DFT results

Compound & Theory & Remark & Result \\
\hline
TiN (001) on top of NaTaO3 (120) & r2SCAN+rVV10 with HSE06 band edges & - & electron barrier -0.27 eV \\
hexagonal WC (11-20)/trigonal ZrS2 (0001) & r2SCAN+rVV10 with HSE06 band edges & this method failed a lab check: a barrier's change between two metals on one substrate & electron barrier 0.20 eV; hole barrier 1.47 eV \\
P63/mmc Ti(10-10) on P42/m PdS(001) & r2SCAN+rVV10 with HSE06 band edges & this method failed a lab check: a barrier's change between two metals on one substrate & electron barrier -0.15 eV; hole barrier 1.03 eV \\
Ga/CdTe (001) Schottky junction & r2SCAN with HSE06 band edges & this method failed a lab check: a barrier's change between two contacts on one III–V crystal; this method failed a lab check: a barrier's change between two nitrides or other such compounds on Si or Ge & electron barrier 0.25 eV; hole barrier 1.00 eV \\
Ca (111) on top of β-gallia-type Al2O3 (100) & r2SCAN+rVV10 with HSE06 band edges & - & electron barrier 1.22 eV \\
a-Ga0.7Ti0.3O1.65/InGaAs2 & r2SCAN with hybrid band edges & a learned potential made the glass; this method failed its lab check & electron barrier 1.625 eV; hole barrier 3.078 eV \\
MoPt2Si3 on O-terminated diamond(111) & r2SCAN with HSE06 band edges & this method failed its lab check & electron barrier 2.58 eV; hole barrier 2.71 eV \\